Within r2SCAN meta-GGA, a self-trapped electron polaron in monoclinic InNbO4 in C2/m is found to have a polaron binding energy of 0.53 eV, a level depth from the CBM (E_CBM − E) of 1.38 eV, a lattice distortion energy of 0.85 eV and a migration barrier of 0.12 eV.